| crystal | symmetry | system | theory | remark | thermoelectric power at 600 K and a carrier density of 1e+18 cm⁻³ [uV/K] | thermoelectric power at 600 K and a carrier density of 1e+19 cm⁻³ [uV/K] | thermoelectric power at 600 K and a carrier density of 1e+20 cm⁻³ [uV/K] | thermoelectric power at 600 K and a carrier density of 1e+21 cm⁻³ [uV/K] |
|---|---|---|---|---|---|---|---|---|
| AsInPd₅ | P4/mmm, #123 | electrons | r2SCAN + SOC | The undoped crystal's own electrons and holes change the coefficient by 10 μV/K or more up to 10²¹ per cm³ at 300 K, up to 10²¹ at 600 K and up to 10²¹ at 900 K, and the second set's often at heavier doping and lower temperature too. Those values hang on the overlap, and on giving electrons and holes the same relaxation time. r2SCAN can close a real gap | -1 | -1 | -1 | -6 |
| Ca₆Ge₂O | Fm-3m, #225 | electrons | r2SCAN + SOC | The undoped crystal's own electrons and holes change the coefficient by 10 μV/K or more up to 10¹⁸ per cm³ at 600 K and up to 10¹⁹ at 900 K, and the second set's often at heavier doping and lower temperature too. Those values hang on the gap, and on giving electrons and holes the same relaxation time. r2SCAN usually makes a gap too narrow. HSE06 gives these bands a gap of 0.79 eV | -398 | -272 | -113 | -61 |
| PbZrF6 | Cmme | electrons | r2SCAN + SOC | - | -767 | -569 | -371 | -173 |
| MnO₄Rb | Pnma, #62 | holes | HSE06 + SOC | The holes are so heavy that they may hop rather than move in bands, which the calculation assumes | 831 | 632 | 434 | 239 |